Calculated properties

Within GW (G0W0@HSE06), the Sc_Al[0] defect in monoclinic InAlScYN₄ in P2/m, #10 (supercell of 32 atoms) is found to have a theoretical largest eigenvalue gap in the neighborhood of the Fermi level of 2.360 eV and a theoretical energy of the lowest unoccupied state relative to the highest occupied state of 2.360 eV.
Within r²SCAN, orthorhombic lead holmium sulfide (PbHo₂S₄) in Pnma, #62 (remark: 4f levels left out) is found to have an energy above hull (E_hull) of 0.0 meV atom⁻¹, a density of 6.48 g/cm^3 and a DFT+SOC formation energy of -1.876 eV atom⁻¹.
monoclinic Cr₂Tl₂TeS₆ in C2/m, #12 was studied in r²SCAN, where its mean atoms-in-molecules (AIM) basin volume for Tl equals 30.2 Å^3, its mean atoms-in-molecules (AIM) basin volume for Cr equals 10.0 Å^3, its mean atoms-in-molecules (AIM) basin volume for Te equals 18.9 Å^3 and its mean atoms-in-molecules (AIM) basin volume for S equals 25.8 Å^3.
orthorhombic calcium platinum lead oxide (CaPtPb₂O₆) in Cmmm, #65 (at a pressure of 7.5 GPa) was studied in HSE, where its softest optical mode frequency at q = 0 (negative if unstable) equals 78.29 cm⁻¹.
Within PET-OMat-S (machine-learned potential), a (110) slab of tetragonal Mo₃Cr₄ intermetallic in I4/mmm, #139 (film thickness 6.3 Å) is found to have an E_surf of 2.84 J/m2.
monoclinic ordered AgInSe₀.₅S₁.₅ in C2, #5 (at T = 300 K) was studied in r2SCAN+rVV10, where its phonon frequency below which 50% of the heat is carried for a grain size of 100 nm equals 38 cm⁻¹ and its phonon frequency below which 90% of the heat is carried for a grain size of 100 nm equals 95 cm⁻¹.
orthorhombic ZrInCuSe₂S in Cmcm, #63 was studied in r2SCAN+SOC (remark: The undoped crystal's own electrons and holes change the coefficient by 10 μV/K or more up to 10¹⁸ per cm³ at 600 K and up to 10¹⁹ at 900 K, and the second set's often at heavier doping and lower temperature too. Those values hang on the gap, and on giving electrons and holes the same relaxation time. r2SCAN usually makes a gap too narrow. HSE06 gives these bands a gap of 0.79 eV), where its intrinsic carrier concentration at 300 K equals 2.7e+15 cm⁻³, its intrinsic carrier concentration at 600 K equals 7.8e+17 cm⁻³ and its intrinsic carrier concentration at 900 K equals 7.9e+18 cm⁻³.
Within r2SCAN+rVV10, monoclinic Sn₂(SO₄)F₂·H₂O in P2₁/c, #14 is found to have a principal component of the electric field gradient at the sulfur site of 1.60 ×10²¹ V/m², a S quadrupolar asymmetry parameter η_Q of 0.92, a size of the S NMR quadrupolar coupling C_Q of 2.68 MHz and a highest pure quadrupole resonance frequency of sulfur of 1.52 MHz.
Within r2SCAN+rVV10, Cs2Mn3S4 in Ibam is found to have an average Cs Bader charge of 0.80 e, an average Mn Bader charge of 1.13 e and an average S Bader charge of -1.25 e.
tetragonal TiCd intermetallic in P4/nmm, #129 was studied in r²SCAN, where its fractional change in magnetic moment per fractional change in volume equals 4.14 and its inverse volume compressibility equals 87.3 GPa.
Within r²SCAN, cubic barium neodymium iridium oxide (Ba₂NdIrO₆) in Fm3̄m, #225 is found to have an intraband plasma frequency of 1.88 eV, an rms Fermi velocity ⟨v_F²⟩^(1/2) of 2.63 ×10⁵ m/s, a ρλ of 38.5 ×10⁻¹⁶ Ω m² and a transport spin polarisation of -100 %.
Within HSE, trigonal Ac₂PH₂Cl in P3̄m1, #164 is found to have a theoretical direct band gap of 2.23 eV, a theoretical E_g (with SOC) of 2.22 eV and a theoretical direct band gap with SOC of 2.22 eV.
The Oᵢ defect in orthorhombic calcium zinc oxide (CaZnO₂) in Pna2₁, #33 was studied in r2SCAN with HSE06 band edges, where its transition level ε(0/-) measured from the VBM equals 1.96 eV, its transition level ε(0/-) measured down from the CBM equals 1.88 eV, its transition level ε(-/2-) measured from the VBM equals 2.31 eV and its transition level ε(-/2-) measured down from the CBM equals 1.53 eV.
The Hᵢ defect in triclinic UBa₂Na₂O₂S₄ in P1̄, #2 was studied in r2SCAN with HSE06 band edges, where its emission linewidth at 300 K for hole capture by the 0 charge state equals 0.46 eV.
Within HSE, triclinic actinium copper iridium oxide (Ac₂CuIrO₈) in P1̄, #2 is found to have a largest unsigned sphere-projected magnetic moment among iridium sites of 0.73 μB and a largest unsigned sphere-projected magnetic moment among oxygen sites of 0.33 μB.
Within r²SCAN, monoclinic ThSi₃O₈ in C2/m, #12 is found to have a shear modulus G of 83 GPa and a modulus of elasticity in tension of 206 GPa.
tetragonal potassium manganese gold bromide (K₂MnAuBr₆) in I4/m, #87 was studied in r2SCAN+U+rVV10 shifted to the HSE06 gap, where its refractive index perpendicular to the c axis at 589 nm equals 2.64 and its real part of the refractive index for E ∥ c at 589 nm equals 1.87.
Within OFR2, Y4PdAuPb2 in P-1 (2 + 2 superlattice) (remark: doubtful: it includes the strain energy of another functional's geometry) is found to have an E_f of -0.77 eV atom⁻¹.
Within r2SCAN+rVV10, non-crystalline SiO₂-Al₂O₃-CaO (20.5 mol% Al₂O₃ and 20.5 mol% CaO, balance SiO₂) (remark: a learned potential made the glass) is found to have a density of 2.63 g/cm^3.
Within r2SCAN+rVV10, rhombohedral potassium lithium telluride (K₂LiTe) in R3m, #160 is found to have a shear modulus G of 5 GPa and a modulus of elasticity in tension of 13 GPa.
tetragonal zirconium manganese antimonide (Zr₅MnSb₂) in I4/mcm, #140 was studied in r²SCAN, where its largest on-site spin moment (sphere-integrated) equals 3.53 μB.
orthorhombic ordered K₀.₅Li₀.₅CuBr₂ in I222, #23 ([010] axis strained uniaxially by +1%) was studied in CHGNet 0.3.0 (machine-learned potential), where its softest optical mode frequency at q = 0 (negative if unstable) equals -34.26 cm⁻¹.
Within r²SCAN, tetragonal ScLaO₂S in P4mm, #99 is found to have an effective mass of electrons of 1.00 m0.
Within r²SCAN, tetragonal ordered CuGa₀.₅Al₀.₅Se₂ in I4̄, #82 (remark: doubtful) is found to have an ε_s of 10.2.